Computed values

r2SCAN+rVV10 gives the (10-1) face of Sr3Zn2Bi4 (space group C2/m) a surface energy per unit area of 0.5 J m-2.
DFT (LDA) gives La3Ni (space group Pnma) a magnetic moment of 0.0 Bohr magnetons per atom.
r2SCAN+rVV10 predicts that Cs2SnIBr5 (space group I4mm) has a mean atoms-in-molecules (AIM) basin volume for Cs of 38.1 Å3, a mean atoms-in-molecules (AIM) basin volume for Sn of 15.0 Å3, a mean atoms-in-molecules (AIM) basin volume for I of 44.8 Å3 and a mean atoms-in-molecules (AIM) basin volume for Br of 38.4 Å3.
BEEF-vdW predicts that Ni2In (space group Fd-3m) has a lowest optical phonon frequency at Γ (imaginary shown as negative) of 74.20 1/cm.
r2SCAN+rVV10 gives YGaTe3 (space group Ama2) an electron effective mass m* (in-plane) of 0.24 m_0, an electron density-of-states effective mass of 0.33 m_0, an effective conduction band density of states (300 K) of 4.9e+18 per cm³, an energy difference between the first and second conduction bands of 0.35 eV, a m_h* of 0.40 m_0 and an effective mass of holes within the layers of 0.29 m_0.
r2SCAN+SOC predicts that holes in Ti2FeNiSb2 (space group R3m) (remark: The undoped crystal's own electrons and holes change the coefficient by 10 μV/K or more up to 10¹⁹ per cm³ at 900 K, and the second set's often at heavier doping and lower temperature too. Those values hang on the gap, and on giving electrons and holes the same relaxation time. HSE06 gives these bands a gap of 1.50 eV) has a (S²σ/τ)_max at T = 300 K subject to abs(S) ≥ 100 μV/K of 16 ×10¹⁰ W/(m K² s).
DFT-r2SCAN gives La4Ni2InB6 (space group R-3m) a N(E_F) of 0.31 per eV per atom.
r2SCAN+rVV10 gives K2Na2ZnAs2 (space group R-3m) an energy above the convex hull of 42 meV/atom, a cohesive energy (E_coh) of 2.23 eV per atom and a theoretical density of 2.57 g/cm³.